DFT results

compound & space group & theory & theoretical direct band gap [eV] \\
\hline
GaB$_2$N$_2$P & P3m1, trigonal & HSE03 & 2.015 \\